When the radium bismuth tantalum oxide Ra₂BiTaO₆ [P3m1, no. 156] is calculated with DFT-HSE06, the total magnetic moment is 0.00 μB/formula unit.
When the aluminum ruthenium iron oxide Al₂RuFeO₆ [C2/m, no. 12] is calculated with DFT-r2SCAN (remark: another spin order may be lower), the magnetic moment is 4.49 μB per formula unit.
When the Zr-Nb-Ru compound ZrNb₄Ru₅ [P4/mmm, no. 123] is calculated with DFT-r2SCAN, the net moment per formula unit is 1.79 μB.
We ran DFT-r2SCAN on PBrO₄ [I-4, no. 82] and found that its magnetic moment per formula unit is 0.00 μB.
We ran r2SCAN+rVV10 on Rb4RuO4 [C2/m] (remark: other calculations of this phase find no net moment) and found that its magnetic moment is 2.00 μB/formula unit.
When HgZn3Se4 [I-42m] is calculated with r2SCAN+rVV10, the total spin moment is 0.00 μB per formula unit.
When the cadmium iodide Cd₂I₃ [P-3m1, no. 164] is calculated with r2SCAN+rVV10, the net moment is 0.00 μB per formula unit.
We ran r2SCAN+U on Tl₂Pu₃TeO₁₂ [P-1, no. 2] and found that its net moment per formula unit is 8.00 μB.
We ran DFT-PBE on cesium hexafluorotantalate(V) [R-3m, no. 166] and found that its net moment is 0.00 μB per formula unit.
We ran DFT (LDA) on chromium dibromide [C2/m, no. 12] (remark: not the ground state) and found that its magnetic moment is 4.00 μB/formula unit.
When β-lithium ferrophosphate is calculated with PBE+U, the total spin moment is 0.00 μB/formula unit.
We ran r2SCAN+rVV10 on the mercury beryllium chloride HgBeCl₃ [C2/m, no. 12] and found that its net magnetic moment is 0.00 μB/formula unit.